First-principles data

Crystal; Space group; Theory; Result
Fe1 Nb1 Ni1 Ru1; Pmmm, no. 47; r²SCAN + SOC; "orbital moments (spins along b, Nb) -0.006 μB; orbital moments (spins along b, Ni) 0.006 μB; orbital moments (spins along a, Nb) -0.010 μB; orbital moments (spins along a, Fe) 0.055 μB"
Co3 Sn2; R-3m, no. 166; r²SCAN + SOC; "orbital moments (spins along c, Co) 0.066 μB; orbital moments (spins along a, Co) 0.074 μB"
Co1 Cr2 Ir1; P4/mmm, no. 123; r²SCAN + SOC; "orbital moments (spins along c, Cr) -0.008 μB; orbital moments (spins along c, Co) 0.088 μB"
TiVN2; P4/mmm; r²SCAN + SOC; orbital moments (spins along a, V) -0.019 μB